DFT results

Within PBE+U, LaPrCr2O6 (Pmc21) is found to have a cell volume of 244.0 Å³, a number of formula units Z of 2 and a volume per atom of 12.20 Å³.
AgIn3Sb3 (I4mm) was studied in BEEF-vdW, where its cell volume (14 atoms) equals 378.5 Å³ and its volume per atom equals 27.03 Å³.
Within r²SCAN+rVV10, Ba2BiBr (R-3m) is found to have a cell volume (hexagonal axes) of 507.7 Å³ and a number of atoms in the cell of 12.
Within r²SCAN+rVV10, InGa3Se4 (P63mc) is found to have a cell volume of 411.2 Å³, a number of formula units Z of 2 and a volume per atom of 25.70 Å³.
Within r2SCAN, barium hexafluoroiridate(IV) (R-3) is found to have a cell volume (hexagonal axes) of 343.4 Å³, a number of formula units Z of 3 and a volume per atom of 14.31 Å³.
CsSrH2F (P4/mmm) was studied in OFR2, where its cell volume (5 atoms) equals 108.8 Å³ and its volume per atom equals 21.77 Å³.
Within PBEsol, LiScAs2O7 (C2) is found to have a cell volume (22 atoms) of 275.2 Å³.
Within PBEsol, YZnPO (P4/nmm) is found to have a cell volume (8 atoms) of 126.8 Å³.
Hf3SnSi2Ge2O16 (Pmm2) was studied in PBE, where its cell volume equals 260.5 Å³ and its number of formula units Z equals 1.
Within r2SCAN, trigonal trimagnesium diarsenide is found to have a cell volume of 106.1 Å³, a number of formula units Z of 1 and a volume per atom of 21.22 Å³.
Mg3Hg5S5Te3 (P3m1) was studied in PET-OMat-S (machine-learned potential), where its cell volume equals 466.2 Å³, its number of formula units Z equals 1 and its volume per atom equals 29.13 Å³.
Within r2SCAN, Li3Ta2S4Cl (R-3m) is found to have a cell volume (hexagonal axes, 30 atoms) of 470.1 Å³.
fcc cobalt metal was studied in LDA, where its cell volume (4 atoms) equals 40.15 Å³ and its volume per atom equals 10.04 Å³.
Y3Zn2Al (P4/mmm) was studied in r2SCAN, where its cell volume equals 137.5 Å³, its number of atoms in the cell equals 6 and its volume per atom equals 22.91 Å³.
Within revTPSS, chromium monoboride (Cmcm) is found to have a cell volume (8 atoms) of 65.36 Å³.
Within r2SCAN, Ca5Fe3O10 (P4/mmm) is found to have a cell volume of 218.3 Å³, a number of atoms in the cell of 18 and a volume per atom of 12.13 Å³.
YSc6AlN8 (Pmm2) was studied in PBE, where its cell volume equals 185.8 Å³ and its number of atoms in the cell equals 16.
InAlPSb (P3m1) was studied in r2SCAN, where its cell volume equals 110.0 Å³ and its number of formula units Z equals 1.
trisilver tetroxide (P21/c) was studied in PBEsol, where its cell volume (14 atoms) equals 180.2 Å³.
Bi12MnO20 (C2) was studied in r²SCAN+U, where its cell volume (Z = 2) equals 1064 Å³ and its volume per atom equals 16.12 Å³.
CaAg2 (P6/mmm) was studied in PBEsol+D3(BJ) (remark: doubtful: it relaxed to a cell whose proportions differ from the given one's by over 8%), where its cell volume (3 atoms) equals 61.79 Å³.
Within optB86b-vdW, BaMgPdCd (R3m) is found to have a cell volume (hexagonal axes) of 331.2 Å³ and a number of atoms in the cell of 12.
Si7Ge (P-43m) was studied in LDA, where its cell volume equals 161.3 Å³, its number of atoms in the cell equals 8 and its volume per atom equals 20.17 Å³.
IrSn (P213) was studied in PBE, where its cell volume equals 143.0 Å³ and its number of formula units Z equals 4.
Within r2SCAN, TaCoAl (Cmmm) is found to have a cell volume of 168.7 Å³ and a number of formula units Z of 4.
MgZn3Se4 (R3m) was studied in vdW-DF3-opt2, where its cell volume (hexagonal axes) equals 561.2 Å³ and its number of formula units Z equals 3.
Within PET-OMAD-S (machine-learned potential), SiGe (P3m1) is found to have a cell volume of 169.8 Å³ and a number of formula units Z of 4.
Within PBE, metallic silver is found to have a cell volume (4 atoms) of 71.34 Å³.
BaCaPd2Ga2 (P-3m1) was studied in r2SCAN, where its cell volume (6 atoms) equals 142.7 Å³ and its volume per atom equals 23.78 Å³.
Within r2SCAN, Li9NO3 (Pm-3m) is found to have a cell volume of 105.5 Å³ and a number of formula units Z of 1.
Within PBEsol, chalcopyrite silver indium ditelluride is found to have a cell volume (16 atoms) of 524.8 Å³.
LiSrP (P-6m2) was studied in PET-OMat-S (machine-learned potential), where its cell volume equals 67.79 Å³ and its number of formula units Z equals 1.